DFT results

compound & symmetry & method & lowest optical phonon at the zone centre (negative if imaginary) [cm⁻¹] \\
\hline
RuNb2 & I4/mmm & HSEsol & 161.6 \\